Computed values

[r²SCAN] Mn-Ru-Al compound MnRuAl₂ (space group P4/mmm): energy above hull = 8 meV/atom, cohesive energy = 4.75 eV/atom, states at Fermi level = 0.23 per eV per atom, unenhanced Sommerfeld coefficient = 2.20 mJ/(mol K²), density = 6.38 g/cm³
[r²SCAN] Nb2Pd (space group P4/nmm): energy above hull = 12 meV/atom, cohesive energy = 5.89 eV/atom, states at Fermi level = 0.76 per eV per atom, unenhanced Sommerfeld coefficient = 5.37 mJ/(mol K²), density = 9.52 g/cm³
[r²SCAN] Mg-Co-In compound MgCoIn₄ (space group Pmma): energy above hull = 61 meV/atom, cohesive energy = 2.68 eV/atom, states at Fermi level = 0.34 per eV per atom, unenhanced Sommerfeld coefficient = 4.86 mJ/(mol K²), density = 7.08 g/cm³
[r²SCAN] V-Ga-Al compound VGaAl (space group Cmmm): energy above hull = 94 meV/atom, cohesive energy = 3.92 eV/atom, states at Fermi level = 0.32 per eV per atom, unenhanced Sommerfeld coefficient = 2.25 mJ/(mol K²), density = 5.33 g/cm³
[r²SCAN] Zr-Au compound ZrAu₉ (space group C2/m): energy above hull = 23 meV/atom, cohesive energy = 3.86 eV/atom, states at Fermi level = 0.35 per eV per atom, unenhanced Sommerfeld coefficient = 8.2 mJ/(mol K²), density = 17.34 g/cm³, formation energy with spin-orbit coupling = -0.218 eV/atom
[r²SCAN] Cu-Au-Zn compound Cu₄AuZn₄ (space group I4/mmm): energy above hull = 36 meV/atom, cohesive energy = 2.86 eV/atom, states at Fermi level = 0.28 per eV per atom, unenhanced Sommerfeld coefficient = 5.85 mJ/(mol K²), density = 10 g/cm³, formation energy with spin-orbit coupling = -0.099 eV/atom
[r²SCAN] Fe₂IrSi (iron iridium silicide) (space group P4mm): energy above hull = 78 meV/atom, cohesive energy = 5.60 eV/atom, states at Fermi level = 0.30 per eV per atom, unenhanced Sommerfeld coefficient = 2.84 mJ/(mol K²), density = 11.41 g/cm³, formation energy with spin-orbit coupling = -0.311 eV/atom
[r²SCAN] CsCl-type LuMg: energy above hull = 0.0 meV/atom, cohesive energy = 3.07 eV/atom, states at Fermi level = 1.00 per eV per atom, unenhanced Sommerfeld coefficient = 4.74 mJ/(mol K²), density = 6.44 g/cm³
[r²SCAN] Sc3Pd (space group Cmcm): energy above hull = 41 meV/atom, cohesive energy = 4.50 eV/atom, states at Fermi level = 0.85 per eV per atom, unenhanced Sommerfeld coefficient = 8.00 mJ/(mol K²), density = 4.57 g/cm³
[r²SCAN] Li-Lu-Sn compound LiLuSn (space group P6₃mc): energy above hull = 0.0 meV/atom, cohesive energy = 3.73 eV/atom, states at Fermi level = 0.17 per eV per atom, unenhanced Sommerfeld coefficient = 1.20 mJ/(mol K²), density = 7.63 g/cm³, formation energy with spin-orbit coupling = -0.671 eV/atom
[r²SCAN] Y-Sc-Zr compound YSc₄Zr (space group Amm2): energy above hull = 46 meV/atom, cohesive energy = 4.28 eV/atom, states at Fermi level = 1.16 per eV per atom, unenhanced Sommerfeld coefficient = 16.44 mJ/(mol K²), density = 3.86 g/cm³
[r2SCAN+U] Sr₂CoReO₆ (strontium cobalt rhenium oxide) (space group R-3): energy above hull = 0.0 meV/atom, states at Fermi level = 0.11 per eV per atom, unenhanced Sommerfeld coefficient = 2.5 mJ/(mol K²), density = 6.94 g/cm³, formation energy with spin-orbit coupling = -2.427 eV/atom